{"compound": "Rb4CaPu3O12", "space_group": "Im-3m", "method": "r2SCAN+U", "magnetic moment on the plutonium atom [μB]": 1.97}
{"compound": "YLuAl2O6", "space_group": "P4/mmm", "method": "PBEsol", "average volume per atom [A^3/atom]": 9.8}
{"compound": "Hf3CSb", "space_group": "Cmcm", "method": "r²SCAN", "real relative permittivity (n² − k²) at 633 nm": 1.2, "imaginary part of the dielectric constant at a wavelength of 633 nm": 17}
{"compound": "K2ScSbTe4", "space_group": "P2/m", "method": "r2SCAN+rVV10 shifted to the HSE06 gap", "threshold energy for direct absorption of 10 per micrometer [eV]": 1.96, "maximum theoretical PV efficiency for a 0.5-micrometer-thick absorber (direct absorption only) [%]": 26.6}